Calculated properties

Task: estimate the DSH result for Mg3MoN4 in Pmn21, orthorhombic (+1.5% biaxial strain parallel to (010)).
Answer: theoretical band gap 5.00 eV

Task: estimate the DSH result for PoAlGaTe4 in I-4.
Answer: theoretical band gap 2.06 eV

Task: estimate the DFT-PBEsol result for the (10-10) Nb6CN2 surface in P-31m, trigonal (slab thickness = 13.8 Å).
Answer: theoretical band gap 0.00 eV

Task: estimate the r²SCAN+D3(BJ) result for Sb2TeSeS in C2/m, monoclinic (remark: doubtful: the gap is so narrow that the bands may be crossed or inverted).
Answer: theoretical band gap 0.09 eV

Q: What does hybrid DFT (HSE06) give for RaPa2S5 in I4/mcm, tetragonal?
A: The theoretical band gap is 0.70 eV.

Task: estimate the hybrid DFT (HSE06) result for Ta3Co7FeAl in P3m1, trigonal.
Answer: theoretical band gap 0.00 eV

Task: estimate the hybrid DFT (HSE06) result for the (101) surface of Ba3Lu2O6 in I4/mmm (4.2 Å film).
Answer: theoretical band gap 3.57 eV

Task: estimate the hybrid DFT (HSE06) result for YPdP in F-43m, cubic.
Answer: theoretical band gap 0.99 eV

Task: estimate the hybrid DFT (HSE06) result for CaRu3O12 in R3c.
Answer: theoretical band gap 0.00 eV

Task: estimate the r²SCAN+rVV10 result for KTl2USe4 in P2/m, monoclinic.
Answer: theoretical band gap 0.46 eV

Task: estimate the hybrid DFT (HSE06) result for K3AcOs2O9 in P-3m1.
Answer: theoretical band gap 0.00 eV

Task: estimate the LAK result for ordered MgZr0.5Ti0.5N2 in P2/m, monoclinic.
Answer: theoretical band gap 1.12 eV

Task: estimate the HSE12s result for AlAuB4 in P6/mmm, hexagonal (at p = 12 GPa).
Answer: theoretical band gap 0.00 eV

Q: What does HSE06+D3 give for Te4O9 in R-3, rhombohedral?
A: The theoretical band gap is 3.72 eV.

Q: What does GW (G₀W₀@HSE06) give for Cs2AlGaC4O12 in P-1?
A: The theoretical band gap is 7.51 eV.

Q: What does hybrid DFT (HSE06) give for CaTi2F10 in C2, monoclinic?
A: The theoretical band gap is 6.54 eV.

Task: estimate the HSEsol+SOC result for ordered CaAuSb0.75As0.25 in Imm2, orthorhombic.
Answer: theoretical band gap 0.00 eV

Task: estimate the Hartree-Fock result for Ba2SrIn2As4 in C2/m (+2.4% biaxial strain in the (001) plane, other dimensions held).
Answer: theoretical band gap 5.56 eV

Task: estimate the PBEsol+DMFT result for Mn2Co3Sn in P-3m1 (on the lattice of Mn2Co3Ge).
Answer: theoretical band gap 0.00 eV

Task: estimate the hybrid DFT (HSE06) result for LaV2Si2C in P4/mmm, tetragonal.
Answer: theoretical band gap 0.00 eV

Task: estimate the r²SCAN+rVV10 result for TlLaSeS in R3m.
Answer: theoretical band gap 2.06 eV

Q: What does r²SCAN+U give for BiFeO3 in C2/m, monoclinic?
A: The theoretical band gap is 2.49 eV.

Q: What does hybrid DFT (HSE06) give for CaPbCdO2ICl in Cm, monoclinic?
A: The theoretical band gap is 3.93 eV.

Q: What does hybrid DFT (HSE06) give for C7H3OClF2 in P-1, triclinic?
A: The theoretical band gap is 3.83 eV.